{"formula": "Fm-3m HfO2(110) on Fm-3m BaO(100)", "xc": "r2SCAN+rVV10", "W_sep [J m-2]": 1.29, "minimum atom–atom distance between film and substrate [Å]": 2.06, "interfacial dipole energy [eV]": 2.40}
{"formula": "perovskite bismuth indate", "sg": "Pna2_1", "case": "interstitial In (In(i)), in the growth environment that most promotes this defect", "xc": "r2SCAN with HSE06 band edges", "remark": "further charges may be stable", "defect formation energy of the +3 charge state for E_F at the valence band edge [eV]": -1.81, "defect formation energy of the +2 charge state for E_F at the valence band edge [eV]": 1.05, "defect formation energy of the +1 charge state for E_F at the valence band edge [eV]": 3.38}
{"formula": "Fe2GeS4", "sg": "Pnma", "xc": "r2SCAN", "linear pressure coefficient of E_g [meV/GPa]": -28.4, "computed band gap volume deformation potential [eV]": 1.94, "computed logarithmic volume derivative of the minimum direct bandgap [eV]": 1.55, "slope of ln(magnetic moment) vs. ln(volume)": 0.22, "bulk modulus [GPa]": 68.4}
{"formula": "SnAs4O12", "sg": "Pbcn", "xc": "r2SCAN, on the structure from r2SCAN, of the electrons alone, at long wavelengths", "n (r²SCAN)": 1.768, "birefringence Δn (r2SCAN)": 0.089}
{"formula": "VSe2F5", "sg": "P-1", "xc": "r2SCAN+U+rVV10", "V/N [A^3/atom]": 15.8}
{"formula": "Hf3Co2Pd13Sn2", "sg": "C2/m", "case": "double counting: fixed, bands: pbesol, kelvin: 600", "xc": "PBEsol+DMFT at 600 K with a fixed double counting", "magnetic-ion contribution to the states at the poorer edge of the DMFT gap (0 if there is no gap or a wide band sets it) [%]": 0.00}
{"formula": "SrCaGa2", "sg": "Cmcm", "xc": "r2SCAN", "strontium electric field gradient (V_zz) [×10²¹ V/m²]": -3.55, "Sr quadrupolar asymmetry parameter η_Q": 0.47, "magnitude of the Sr quadrupole coupling constant [MHz]": 26.2, "highest Sr NQR frequency [MHz]": 4.28, "calcium electric field gradient (V_zz) [×10²¹ V/m²]": 2.00, "Ca quadrupolar asymmetry parameter η_Q": 0.01}
{"formula": "4H-SiC (0001) covered by ZrVSi", "xc": "r2SCAN", "areal energy density of the interface [J m-2]": 1.85}
{"formula": "HfZrCu2Ga2", "sg": "P-6m2", "case": "uniaxial [0001] strain of +1%", "xc": "MACE-MPA-0 (machine-learned potential)", "strain energy [meV atom⁻¹]": 0.502, "uniaxial stress (tension positive) [GPa]": 0.985}
{"formula": "ZrO2 covered by Tc3Mo", "xc": "r2SCAN with HSE06 band edges", "remark": "a learned potential made the glass; doubtful", "p-type SBH [eV]": 3.76}
{"formula": "(320)-oriented β-NaFeO2-type magnesium tin nitride surface", "xc": "r2SCAN", "remark": "may be polar", "surface energy γ [J m-2]": 1.88}
{"formula": "P2_13 RhSi (100)/C2/c Bi2Se3O10 (110)", "xc": "r2SCAN+rVV10", "remark": "this method failed a lab check: work of separation", "W_sep [J m-2]": 0.591}
{"formula": "Tl2Se", "sg": "P-3m1", "xc": "r2SCAN+rVV10", "net spin moment [μB per atom]": 0.00}
{"formula": "CrMn2As4", "sg": "C2/m", "xc": "r2SCAN with spin–orbit coupling", "magnetization due to electron spin [T]": 0.78}
{"formula": "DyScRu4Si2C2", "sg": "Amm2", "case": "pair: Dy Sc", "xc": "PET-OMat, in a cluster expansion on structures that the potential relaxed and DFT didn't", "cluster-expansion ordering energy based on a machine-learned interatomic potential [meV atom⁻¹]": 1}
{"formula": "MoCr2InB4", "sg": "Pmmm", "xc": "PBEsol", "V/N [A^3/atom]": 9.9}
{"formula": "TlCa2TaO6", "sg": "R3", "xc": "r2SCAN", "m_e* [m_0]": 0.71}
{"formula": "LiZnAsS4", "sg": "I-4", "xc": "r2SCAN+rVV10", "net spin moment [μB per atom]": 0.00}
{"formula": "InAlB2N4", "sg": "Pm", "case": "-2.25% uniaxial strain along [001], other dimensions held", "xc": "revPBE0", "computed band-gap energy [eV]": 4.49}
{"formula": "InGaO3", "sg": "Cmc2_1", "case": "uniaxial [100] strain of +1.5%", "xc": "rVV10", "strain energy [meV atom⁻¹]": 1.476, "uniaxial stress (tension positive) [GPa]": 2.396}
{"formula": "La2BiNiO6", "sg": "P21/c", "xc": "r2SCAN+U", "mean phonon frequency [cm^-1]": 253, "Debye temperature from the first moment of the phonon density of states [K]": 485, "width of the largest phonon bandgap [cm^-1]": 0, "zero-point energy (ZPE) [meV atom⁻¹]": 47.0, "specific heat at constant volume at 298 K [kJ/(kg K)]": 0.337}
{"formula": "SrCa3Sn2", "sg": "Pmc2_1", "xc": "r2SCAN", "energy above the convex hull [meV atom⁻¹]": 6, "cohesive energy (E_coh) [eV per atom]": 3.21, "theoretical density [g/cm3]": 3.67, "formation energy E_f calculated with spin–orbit coupling (SOC) [eV per atom]": -0.782}
{"formula": "YAu2Zn", "sg": "Fm-3m", "xc": "r2SCAN", "spectral reflectance R(λ) at 450 nm [%]": 51, "spectral reflectance R(λ) at 550 nm [%]": 72, "spectral reflectance R(λ) at 633 nm [%]": 78, "spectral reflectance R(λ) at 650 nm [%]": 79}
{"formula": "SrLaVO4", "sg": "I4mm", "xc": "GW (G₀W₀@HSE06)", "computed band-gap energy [eV]": 2.42}
{"formula": "alpha-Al2O3", "sg": "R-3c", "case": "La on Al's site next to Si on Al's site", "xc": "HSE06", "binding energy (positive = bound) for (La(Al)–Si(Al))••• formed from La(Al)•• + Si(Al)• [eV]": -0.37, "binding energy (positive = bound) for (La(Al)–Si(Al))•• formed from La(Al)• + Si(Al)• [eV]": -0.08, "binding energy (positive = bound) for (La(Al)–Si(Al))• formed from La(Al)× + Si(Al)• [eV]": 0.23, "binding energy (positive = bound) for (La(Al)–Si(Al))′ formed from La(Al)× + Si(Al)′ [eV]": 0.50}
{"formula": "Zn3Al2SeS5", "sg": "R3", "case": "at 600 K", "xc": "r2SCAN", "lattice thermal conductivity (k_L) [W/(m·K)]": 4.4, "lattice thermal conductivity without isotope scattering [W/(m·K)]": 4.4, "lattice thermal conductivity at a grain size of 100 nm [W/(m·K)]": 2.4, "lattice thermal diffusivity (D_lat) [mm²/s]": 2.3, "constant-volume heat capacity [MJ/(m³ K)]": 1.89, "specific-heat-weighted anharmonic phonon linewidth in percent of frequency": 3.0}
{"formula": "(001)-oriented thortveitite-type indium disilicate surface", "case": "top layer a half-occupied layer of In, then 2 O", "xc": "r2SCAN", "offset of occupied surface levels above the VB edge [eV]": 0.64, "isotropic surface stress f (tensile positive) [N/m]": -1.0}
{"formula": "Y2Rh5CuB2", "sg": "P4/mbm", "xc": "r2SCAN", "Y 4d projected DOS at the Fermi level (states/eV per Y atom)": 0.28, "Rh 4d projected DOS at the Fermi level (states/eV per Rh atom)": 0.53, "Cu 3d projected DOS at the Fermi level (states/eV per Cu atom)": 0.24, "B 2p projected DOS at the Fermi level (states/eV per B atom)": 0.26}
{"formula": "Sr2Rh2Zn", "sg": "Immm", "xc": "r2SCAN", "NN Rh–Zn separation [Å]": 2.56, "NN Sr–Rh separation [Å]": 3.12}
{"formula": "Ni5GaAl2", "sg": "I4/mmm", "xc": "r2SCAN", "theoretical density [g/cm3]": 7.60, "E_compound − E_competing phases [meV atom⁻¹]": 53, "cohesive energy (E_coh) [eV per atom]": 4.61, "electronic density of states at the Fermi level N(E_F) [per eV per atom]": 0.60}
{"formula": "amorphous In89Si11 oxide", "xc": "r2SCAN+rVV10", "remark": "a learned potential made the glass; this method failed its lab check; its conductivities tend to be low", "Allen-Feldman thermal conductivity at 600 K [W/(m·K)]": 0.804}
{"formula": "BaSr7Cu2Co6O24", "sg": "Amm2", "xc": "r2SCAN+U", "enthalpy of formation [eV per atom]": -1.80}